First-principles data

At the DFT-r2SCAN level, Cs2SnCl5I (I4mm) (at the lattice parameters of Cs2GeCl5I) shows a static dielectric constant of 6.
At the r2SCAN+D4 level, In2O3 (Pbcn) (+1.5% [010] uniaxial strain) shows a static dielectric constant of 13.
According to r2SCAN and r2SCAN+rVV10, AgGaGeSe4 (I-4) has a static dielectric constant of 10.
At the r2SCAN and r2SCAN+rVV10 level, BaLaAgS3 (Cmcm) shows a static dielectric constant of 15.
According to r2SCAN and r2SCAN+rVV10, RbDyZnTe3 (Cmcm) has a static dielectric constant of 12.
According to DFT-PBEsol, CaBiPO6 (P312) has a static dielectric constant of 13.
Experimentally, unstrained CdS (P63mc) has a static permittivity of 9.02 (single crystal, 300 K, component for shear acoustic mode). At the DFT-PBEsol level, zinc-blende CdS (F-43m) (under uniaxial strain of +2.4% in the [111] direction, other dimensions fixed) (remark: doubtful) shows a static dielectric constant of 10.
At the r2SCAN+U and HSE06 level, Mn(NO3)2 (Pa-3) shows a static dielectric constant of 7.